First-principles data

B1 rubidium fluoride(110) surface, RbF-terminated, with RbF beneath, from the bulk band edges by DFT-HSE06 -> surface electron affinity -0.36 eV
La(0001) (P63/mmc)/La2SiO5(10-1) (P21/c) stack by r²SCAN+rVV10 -> shortest distance across 2.42 Å, interface dipole 1.20 eV
Rb2P2S6 [Immm] by r²SCAN+rVV10 -> volume 26.6 Å³ per atom
C10H10Cl6CoN2 [P-1, no. 2] by r²SCAN+rVV10 -> site moments (Co) 2.48 μB
beta-MgMoO4 [C2/m] by DFT-r2SCAN -> band gap's slope at 300 K (by vibrations at a fixed lattice) -1.21 meV/K, band gap's zero point shift (by vibrations at a fixed lattice) -795 meV, band gap's shift at 300 K (by vibrations at a fixed lattice) -1003 meV
MgFeRh4Ga2 intermetallic [P4/mmm, no. 123] by DFT-r2SCAN -> mean Bader charge (Mg) 1.61 e, mean Bader charge (Fe) 0.76 e, mean Bader charge (Rh) -0.84 e, mean Bader charge (Ga) 0.50 e
Ba3GeO5 [I4/mcm, no. 140] by r²SCAN+SOC -> valence spin splitting 0.00 meV, valence spin splitting coefficient α 0.00 eV Å, conduction spin splitting 0.00 meV, conduction spin splitting coefficient α 0.00 eV Å
hcp hafnium(0001) surface by DFT-r2SCAN -> work function 4.46 eV [expt.: Hf (P63/mmc): work function 3.9 eV (commercially pure, 0.2-3% Zr)]
Hf6FeGe2 [P-62m] by DFT-r2SCAN -> site moments (Fe) 1.95 μB
ScMgPt4Ga2 intermetallic [P4/mmm, no. 123] by DFT-r2SCAN -> electrons per atom (filled shells, Ga 4p) 2.5, band centre from the Fermi level (filled shells, Ga 4p) -4.27 eV
C7H3N4I [P21] by r²SCAN+rVV10 -> electrons per atom (filled shells, I 5p) 4.8, band centre from the valence band top (filled shells, I 5p) -1.82 eV
K3Pu(PO4)2 [P21/m] by DFT-r2SCAN -> electron mass (along b) 14 m_e, electron mass (along c) 17 m_e